| formula | symmetry | method | result |
|---|---|---|---|
| SrPdTl₂ | Cmcm, #63 | r2SCAN | cell volume V (16 atoms) 413.3 Å³ |
| In2Sb | I4/mmm | LDA | cell volume V (12 atoms) 317.0 Å³ |
| BiMg₂AlO₆ | C2/m, #12 | r2SCAN | cell volume V 226.8 Å³; number of formula units Z 2; volume per atom 11.34 Å³ |
| Sr₂ZrPbO₆ | P4/mmm, #123 | LDA | cell volume V (10 atoms) 142.2 Å³ |
| LiAu₂Sn | Fm-3m, #225 | mBEEF | cell volume V 277.7 Å³; number of atoms in the cell 16 |
| Zr₂Ga | P6₃/mmc, #194 | r2SCAN | cell volume V (Z = 2) 119.7 Å³ |
| rock-salt AgCl | Fm-3m | PBEsol | cell volume V 161.4 Å³; number of formula units Z 4 |
| Al₂Hf₂O₇ | C2/m, #12 | PBEsol | cell volume V (22 atoms) 263.0 Å³ |
| Ag₂WTe₄ | I-42m, #121 | r2SCAN+rVV10 | cell volume V 438.3 Å³; number of formula units Z 2 |
| Ti₅VN₆ | C2/m, #12 | PBEsol | cell volume V 219.6 Å³; number of atoms in the cell 24 |
| Sc₆GeSe₂S₃ | C2/m, #12 | r2SCAN | cell volume V (24 atoms) 459.1 Å³ |
| SbInO3 | Pna21 | mBEEF | cell volume V (Z = 4) 279.9 Å³ |
| TiVC2 | R-3m | PBEsol | cell volume V (hexagonal axes) 111.1 Å³; number of atoms in the cell 12 |
| MoPd₆Pt₂ | C2/m, #12 | r2SCAN | cell volume V 269.1 Å³; number of formula units Z 2; volume per atom 14.95 Å³ |
| CuAu-ordered InGaP₂ | P-4m2, #115 | SCAN | cell volume V 91.06 Å³; number of formula units Z 1 |
| iridium diboride | Pmmn, #59 | r2SCAN | cell volume V (6 atoms) 57.47 Å³ |